Simulation summary

1. Sc₆GeAs₂Se₃ (space group #12): r2SCAN interband contribution to ε2 at 0.5 eV 1.4, interband contribution to ε2 at 0.75 eV 1.0, interband contribution to ε2 at 1 eV 2.9, interband contribution to ε2 at 1.25 eV 5.2, interband contribution to ε2 at 1.5 eV 6.7, interband contribution to ε2 at 2 eV 9.8
2. SnNbTi₂S₈ (space group #10): rVV10 bulk modulus K 41 GPa
3. Rh2O3(II)-type Al₂O₃, In at the Al position, 1 in every 16 substituted: HSE06 substitutional energy 4.7 eV
4. Ga2PAs (space group Cm), +3% biaxial strain in the (010) plane: GW (G0W0@r2SCAN) calculated lowest direct bandgap 1.541 eV; vs expt.: GaP0.5As0.5 (alloy, F-43m): smallest direct gap = 2.04 eV (polycrystal, 1e+17 carriers per cm³, 300 K, electroreflectance)